Formula & Space group & System & Functional & Result \\
\hline
(1 3 1)-oriented Hf5N6Ti surface & C2/m, No. 12 & Hf5N6Ti termination above Hf5N6Ti & DFT (r2SCAN) & shift of the outer Hf atoms toward the vacuum, relative to the slab midplane -0.10 Å; shift of the outer N atoms toward the vacuum, relative to the slab midplane 0.07 Å; shift of the outer Ti atoms toward the vacuum, relative to the slab midplane -0.21 Å \\
TmAu3 & Pmmn & (001) surface, ending in 2 Au over TmAu & DFT (r2SCAN) & shift of the outer Au atoms toward the vacuum, relative to the slab midplane -0.08 Å \\
(1 0 0)-oriented AsCr2 surface & P4/nmm, No. 129 & AsCr2 termination above AsCr2 & DFT (r2SCAN) & shift of the outer As atoms toward the vacuum, relative to the slab midplane 0.06 Å \\
(10-10)-oriented FeP8W surface & P-31c, No. 163 & WP2 termination above 2 P & DFT (r2SCAN) & shift of the outer W atoms toward the vacuum, relative to the slab midplane -0.21 Å; shift of the outer P atoms toward the vacuum, relative to the slab midplane -0.04 Å \\
(0 1 0)-oriented Cl7Cu2Rb3 surface & Ccce, No. 68 & Cl termination above Rb & r²SCAN+rVV10 & shift of the outer Cl atoms toward the vacuum, relative to the slab midplane 0.00 Å \\
(01-12)-oriented Au2BaMgZn2 surface & P-3m1, No. 164 & Au termination above BaMgZn2 & DFT (r2SCAN) & shift of the outer Au atoms toward the vacuum, relative to the slab midplane -0.42 Å \\
(0 1 -1)-oriented Nb2S9 surface & P-1, No. 2 & 3 S termination above S & r²SCAN+rVV10 & shift of the outer S atoms toward the vacuum, relative to the slab midplane 0.02 Å \\
(0 1 0)-oriented CuMg2 surface & Fddd, No. 70 & half a plane of Mg2Cu2 termination above Mg & DFT (r2SCAN) & shift of the outer Mg atoms toward the vacuum, relative to the slab midplane -0.12 Å; shift of the outer Cu atoms toward the vacuum, relative to the slab midplane -0.30 Å \\
(1 0 3)-oriented CeCu2Ge2 surface & I4/mmm, No. 139 & Cu termination above Ge & DFT (r2SCAN) & shift of the outer Cu atoms toward the vacuum, relative to the slab midplane -0.44 Å \\
(1 0 0)-oriented BaGePt surface & P2_13, No. 198 & Pt termination above Ba & DFT (r2SCAN) & shift of the outer Pt atoms toward the vacuum, relative to the slab midplane -0.52 Å \\
(1 0 0)-oriented H5MnRb3 surface & I4/mcm, No. 140 & Rb termination above 2 H & DFT (r2SCAN) & shift of the outer Rb atoms toward the vacuum, relative to the slab midplane -0.37 Å \\
(10-11)-oriented Ga2LaNi2Sc surface & P-3m1, No. 164 & half a plane of Sc termination above Ni & DFT (r2SCAN) & shift of the outer Sc atoms toward the vacuum, relative to the slab midplane -0.03 Å \\
Sr4Sn3O10 & I4/mmm & (001) surface, ending in O over Sr & DFT (r2SCAN) & shift of the outer O atoms toward the vacuum, relative to the slab midplane -0.01 Å \\
(1 0 0)-oriented Br4Cs2I2Pd surface & I4/mmm, No. 139 & 2 Br termination above Cs2PdI2 & r²SCAN+rVV10 & shift of the outer Br atoms toward the vacuum, relative to the slab midplane -0.07 Å \\
(0 0 1)-oriented Hf2N6ScZr3 surface & C2/m, No. 12 & half a plane of Zr termination above 3 N & DFT (r2SCAN) & shift of the outer Zr atoms toward the vacuum, relative to the slab midplane -0.22 Å \\
(0 1 0)-oriented AlCuSSe surface & Cc, No. 9 & AlSeS termination above Cu & DFT (r2SCAN) & shift of the outer Se atoms toward the vacuum, relative to the slab midplane 0.05 Å; shift of the outer S atoms toward the vacuum, relative to the slab midplane 0.28 Å; shift of the outer Al atoms toward the vacuum, relative to the slab midplane -0.60 Å \\
(1 1 1)-oriented Heusler GaRu2V surface & - & half a plane of Ga termination above Ru & DFT (r2SCAN) & shift of the outer Ga atoms toward the vacuum, relative to the slab midplane -0.07 Å \\
(1 0 0)-oriented ordered Hg0.125Cd0.875Te surface & F-43m, No. 216 & half a plane of Cd termination above 4 Te & r²SCAN+rVV10 & shift of the outer Cd atoms toward the vacuum, relative to the slab midplane -1.50 Å \\
bandylite (BClCuH4O4) & - & (1 0 2) surface, half a plane of H termination above O (out of OH), half a plane of Cu2O2H2Cl2, H (out of OH), BO, O, half a plane of H and 2 H & DFT (r2SCAN) & shift of the outer H atoms toward the vacuum, relative to the slab midplane -0.35 Å \\
La4PTe2S & P2/m & (001) surface, ending in half a plane of Te over 2 La & r²SCAN+rVV10 & shift of the outer Te atoms toward the vacuum, relative to the slab midplane -0.08 Å \\
(10-10)-oriented Ga2Ir3Y surface & P6/mmm, No. 191 & half a plane of Ir termination above Ga & DFT (r2SCAN) & shift of the outer Ir atoms toward the vacuum, relative to the slab midplane -0.39 Å \\
(0 0 1)-oriented Ag2SnSr2 surface & C2/c, No. 15 & half a plane of Sn termination above Sr & DFT (r2SCAN) & shift of the outer Sn atoms toward the vacuum, relative to the slab midplane -0.32 Å \\
Sr5Si2N6 & C2/c & (11-1) surface, ending in Sr over N & DFT (r2SCAN) & shift of the outer Sr atoms toward the vacuum, relative to the slab midplane 0.05 Å \\
(1 0 0)-oriented B2 RuZr surface & - & half a plane of Ru termination above Zr & DFT (r2SCAN) & shift of the outer Ru atoms toward the vacuum, relative to the slab midplane -0.35 Å \\
LaS2 & Pnma & (201) surface, ending in S over S and 2 S & DFT (r2SCAN) & shift of the outer S atoms toward the vacuum, relative to the slab midplane 0.05 Å \\
(2 0 -1)-oriented Ag2O2Pb surface & C2/c, No. 15 & half a plane of PbO2 termination above 2 Ag & DFT (r2SCAN) & shift of the outer Pb atoms toward the vacuum, relative to the slab midplane -0.26 Å \\
(1 1 1)-oriented wolframite-type MoNiO4 surface & P2/c, No. 13 & O termination above O and O & r²SCAN+U & shift of the outer O atoms toward the vacuum, relative to the slab midplane -0.08 Å \\
(1 1 0)-oriented MgSc2Si2 surface & P4/mbm, No. 127 & half a plane of Mg termination above Sc & DFT (r2SCAN) & shift of the outer Mg atoms toward the vacuum, relative to the slab midplane 0.00 Å \\
(1 1 0)-oriented ordered Mg0.25Hg0.75Te surface & Pmn2_1, No. 31 & MgTe termination above HgTe & r²SCAN+rVV10 & shift of the outer Mg atoms toward the vacuum, relative to the slab midplane -0.75 Å; shift of the outer Te atoms toward the vacuum, relative to the slab midplane 0.19 Å \\
(1 1 2)-oriented tetragonal I6Rb2Te surface & P4/mnc, No. 128 & half a plane of I termination above half a plane of I and I & r²SCAN+rVV10 & shift of the outer I atoms toward the vacuum, relative to the slab midplane -0.14 Å \\
(01-12)-oriented Cr3Ga2V3 surface & R32, No. 155 & half a plane of Ga termination above VCr & DFT (r2SCAN) & shift of the outer Ga atoms toward the vacuum, relative to the slab midplane -0.10 Å \\
hexagonal MnNiGe & P63/mmc & (0001) surface, ending in half a plane of Mn over NiGe & DFT (r2SCAN) & shift of the outer Mn atoms toward the vacuum, relative to the slab midplane -0.16 Å \\